## K2NaPuO5 (potassium sodium plutonium oxide) (Immm, orthorhombic)
r2SCAN meta-GGA results
first-neighbor distance r(Pu–O): 1.93 angstrom
first-neighbor distance r(K–O): 2.63 angstrom
first-neighbor distance r(Na–O): 2.93 angstrom

## Cs3(B12H12)I (R-3m, rhombohedral)
r2SCAN meta-GGA results
band-gap shift per unit pressure: 114 meV/GPa
calculated volumetric deformation potential of the energy gap: -1.47 eV
calculated rate of change of the minimum vertical gap with the natural logarithm of volume: -1.59 eV
modulus of hydrostatic compression: 12.9 GPa

## AgHg2GaTe4 (I-42m), -1.2% biaxial strain in the (001) plane
DFT (PBEsol) results
volume per atom: 31.9 Å^3/atom

## Ti5NbCN5 (P3m1, trigonal)
r2SCAN meta-GGA results
calculated band gap E_g: 0.00 eV

## LiF (Fm-3m)
HSE06 hybrid DFT results
calculated minimum vertical gap between the valence and conduction bands: 11.52 eV
experiment: band gap = 13.6 eV (NaCl structure)

## Y8Sn3Te4Se (R-3m, rhombohedral)
r²SCAN+rVV10 results
unscreened intraband plasma energy: 3.31 eV
minimum unscreened ħω_p over polarizations: 3.25 eV
lowest plasmon energy: 15.07 eV
α_s (opaque sample): 62 %
fraction of daylight transmitted by a 10-nm-thick film: 40 %
hyperbolic window width: 0.00 eV

## BiRhSe (bismuth rhodium selenide) (P213, cubic), P substitutional on Se (P_Se)
HSE06 hybrid DFT results
charge-state transition level (0/-) referenced to the VBM: 0.00 eV
charge-state transition level (0/-) under the CBM: 0.70 eV

## C14H14CdN4O4 (Iba2)
r²SCAN+rVV10 results
effective mass of electrons: 7.00 m₀